Calculated properties

With r²SCAN+rVV10 shifted to the HSE06 gap, we obtain for potassium chloride (KCl2) in C2/m a computed onset energy in excess of the band gap E_g of 0.00 eV, an energy at which direct absorption first reaches 10 per micrometre of 3.74 eV, an absorption coefficient at 589 nm from direct transitions of 0.00 per μm and a theoretical maximum power conversion efficiency of a 0.5 μm thick solar cell from direct absorption of 0.5 %.
With r²SCAN shifted to the HSE06 gap, we obtain for Cu3La3O20Sr6Ti3 in Cm a computed onset energy in excess of the band gap E_g of 0.20 eV, an energy at which direct absorption first reaches 10 per micrometre of 1.90 eV, an absorption coefficient at 589 nm from direct transitions of 9.5 per μm and a theoretical maximum power conversion efficiency of a 0.5 μm thick solar cell from direct absorption of 22.9 %.
Calculations on barium protactinium molybdenum oxide (BaPaMoO6) in P-31c with r²SCAN shifted to the HSE06 gap yield a computed onset energy in excess of the band gap E_g of 0.00 eV, an energy at which direct absorption first reaches 10 per micrometre of 3.29 eV, an absorption coefficient at 589 nm from direct transitions of 3.6 per μm and a theoretical maximum power conversion efficiency of a 0.5 μm thick solar cell from direct absorption of 18.9 %.
Calculations on H2I2Ni in C2/m with r²SCAN+U+rVV10 shifted to the HSE06 gap yield a computed onset energy in excess of the band gap E_g of 0.28 eV, an energy at which direct absorption first reaches 10 per micrometre of 2.98 eV, an absorption coefficient at 589 nm from direct transitions of 0.00 per μm and a theoretical maximum power conversion efficiency of a 0.5 μm thick solar cell from direct absorption of 7.7 %.
With r²SCAN shifted to the HSE06 gap, we obtain for NO2SrTa in Ama2 a computed onset energy in excess of the band gap E_g of 0.18 eV, an energy at which direct absorption first reaches 10 per micrometre of 3.12 eV, an absorption coefficient at 589 nm from direct transitions of 0.00 per μm and a theoretical maximum power conversion efficiency of a 0.5 μm thick solar cell from direct absorption of 15.4 %.
Calculations on cesium niobium fluoride (Cs2NbF6) in C2/m with r²SCAN shifted to the HSE06 gap yield a computed onset energy in excess of the band gap E_g of 0.06 eV, an energy at which direct absorption first reaches 10 per micrometre of 8.07 eV, an absorption coefficient at 589 nm from direct transitions of 0.00 per μm and a theoretical maximum power conversion efficiency of a 0.5 μm thick solar cell from direct absorption of 2.2 %.
Calculations on PaMo6S8 in R-3 with r²SCAN shifted to the HSE06 gap yield a computed onset energy in excess of the band gap E_g of 0.31 eV, an energy at which direct absorption first reaches 10 per micrometre of 2.16 eV, an absorption coefficient at 589 nm from direct transitions of 8.5 per μm and a theoretical maximum power conversion efficiency of a 0.5 μm thick solar cell from direct absorption of 22.8 %.
With r²SCAN+rVV10 shifted to the HSE06 gap, we obtain for bismuth tin selenide (Bi2Sn3Se6) in R-3m a computed onset energy in excess of the band gap E_g of 0.16 eV, an absorption coefficient at 589 nm from direct transitions of 59 per μm and a theoretical maximum power conversion efficiency of a 0.5 μm thick solar cell from direct absorption of 10.8 %.
Calculations on sodium lithium technetium oxide (NaLiTcO4) in Cmcm with r²SCAN shifted to the HSE06 gap yield a computed onset energy in excess of the band gap E_g of 0.55 eV, an energy at which direct absorption first reaches 10 per micrometre of 2.99 eV, an absorption coefficient at 589 nm from direct transitions of 0.46 per μm and a theoretical maximum power conversion efficiency of a 0.5 μm thick solar cell from direct absorption of 5.2 %.
With r²SCAN shifted to the HSE06 gap, we obtain for barium scandium tantalum sulfide (Ba2ScTaS6) in P2_1/c a computed onset energy in excess of the band gap E_g of 0.08 eV, an energy at which direct absorption first reaches 10 per micrometre of 1.95 eV, an absorption coefficient at 589 nm from direct transitions of 21 per μm and a theoretical maximum power conversion efficiency of a 0.5 μm thick solar cell from direct absorption of 28.2 %.
With r²SCAN+rVV10 shifted to the HSE06 gap, we obtain for cesium indium phosphide (Cs3InP2) in P-1 a computed onset energy in excess of the band gap E_g of 0.27 eV, an energy at which direct absorption first reaches 10 per micrometre of 2.36 eV, an absorption coefficient at 589 nm from direct transitions of 6.2 per μm and a theoretical maximum power conversion efficiency of a 0.5 μm thick solar cell from direct absorption of 26.3 %.
With r²SCAN+U shifted to the HSE06 gap, we obtain for barium vanadium oxide (BaVO3) in Cm a computed onset energy in excess of the band gap E_g of 0.29 eV, an energy at which direct absorption first reaches 10 per micrometre of 1.36 eV, an absorption coefficient at 589 nm from direct transitions of 28 per μm and a theoretical maximum power conversion efficiency of a 0.5 μm thick solar cell from direct absorption of 24.2 %.
With r²SCAN shifted to the HSE06 gap, we obtain for Li2GeSiS4 in Pmn21 a computed onset energy in excess of the band gap E_g of 0.39 eV, an energy at which direct absorption first reaches 10 per micrometre of 2.98 eV, an absorption coefficient at 589 nm from direct transitions of 0.00 per μm and a theoretical maximum power conversion efficiency of a 0.5 μm thick solar cell from direct absorption of 5.2 %.
Calculations on Cd2SeTe3Zn2 in C2 with r²SCAN+rVV10 shifted to the HSE06 gap yield a computed onset energy in excess of the band gap E_g of 0.09 eV, an energy at which direct absorption first reaches 10 per micrometre of 3.09 eV, an absorption coefficient at 589 nm from direct transitions of 3.3 per μm and a theoretical maximum power conversion efficiency of a 0.5 μm thick solar cell from direct absorption of 24.7 %.
With r²SCAN+rVV10 shifted to the HSE06 gap, we obtain for Bi3Br3CaO4 in I4mm a computed onset energy in excess of the band gap E_g of 0.40 eV, an energy at which direct absorption first reaches 10 per micrometre of 3.86 eV, an absorption coefficient at 589 nm from direct transitions of 0.81 per μm and a theoretical maximum power conversion efficiency of a 0.5 μm thick solar cell from direct absorption of 16.2 %.
Calculations on lithium iron chloride (Li2Fe2Cl7) in C2/m with r²SCAN+U+rVV10 shifted to the HSE06 gap yield a computed onset energy in excess of the band gap E_g of 0.00 eV, an energy at which direct absorption first reaches 10 per micrometre of 1.09 eV and an absorption coefficient at 589 nm from direct transitions of 0.00 per μm.
With r²SCAN shifted to the HSE06 gap, we obtain for Na5SiP3 in P21/c a computed onset energy in excess of the band gap E_g of 0.15 eV, an energy at which direct absorption first reaches 10 per micrometre of 2.79 eV, an absorption coefficient at 589 nm from direct transitions of 0.20 per μm and a theoretical maximum power conversion efficiency of a 0.5 μm thick solar cell from direct absorption of 17.1 %.
Calculations on Cu2GeS2Te in Imm2 with r²SCAN shifted to the HSE06 gap yield a computed onset energy in excess of the band gap E_g of 0.32 eV, an energy at which direct absorption first reaches 10 per micrometre of 2.00 eV, an absorption coefficient at 589 nm from direct transitions of 15 per μm and a theoretical maximum power conversion efficiency of a 0.5 μm thick solar cell from direct absorption of 22.7 %.
Calculations on intermetallic Hf2Pt2InBi in I-42d with r²SCAN shifted to the HSE06 gap + spin-orbit coupling yield a computed onset energy in excess of the band gap E_g of 0.40 eV, an energy at which direct absorption first reaches 10 per micrometre of 1.75 eV, an absorption coefficient at 589 nm from direct transitions of 26 per μm and a theoretical maximum power conversion efficiency of a 0.5 μm thick solar cell from direct absorption of 21.1 %.
With r²SCAN shifted to the HSE06 gap, we obtain for K2Li4PSb in Pmm2 a computed onset energy in excess of the band gap E_g of 0.76 eV, an energy at which direct absorption first reaches 10 per micrometre of 2.69 eV, an absorption coefficient at 589 nm from direct transitions of 1.1 per μm and a theoretical maximum power conversion efficiency of a 0.5 μm thick solar cell from direct absorption of 17.7 %.
With r²SCAN+U shifted to the HSE06 gap, we obtain for Cl2Cs2I4U in C2/m a computed onset energy in excess of the band gap E_g of 0.22 eV, an energy at which direct absorption first reaches 10 per micrometre of 4.35 eV, an absorption coefficient at 589 nm from direct transitions of 0.00 per μm and a theoretical maximum power conversion efficiency of a 0.5 μm thick solar cell from direct absorption of 5.6 %.
With r²SCAN shifted to the HSE06 gap, we obtain for lithium rhodium titanium oxide (Li4RhTiO6) in C2 a computed onset energy in excess of the band gap E_g of 0.00 eV, an energy at which direct absorption first reaches 10 per micrometre of 1.92 eV and a theoretical maximum power conversion efficiency of a 0.5 μm thick solar cell from direct absorption of 24.2 %.
Calculations on RbNa8Ga3P6 in Pnma with r²SCAN shifted to the HSE06 gap yield a computed onset energy in excess of the band gap E_g of 0.27 eV, an absorption coefficient at 589 nm from direct transitions of 8.8 per μm and a theoretical maximum power conversion efficiency of a 0.5 μm thick solar cell from direct absorption of 23.3 %.
Calculations on V3BrCl7 in Cm with r²SCAN+U+rVV10 shifted to the HSE06 gap yield a computed onset energy in excess of the band gap E_g of 0.03 eV, an energy at which direct absorption first reaches 10 per micrometre of 1.11 eV, an absorption coefficient at 589 nm from direct transitions of 0.021 per μm and a theoretical maximum power conversion efficiency of a 0.5 μm thick solar cell from direct absorption of 20.6 %.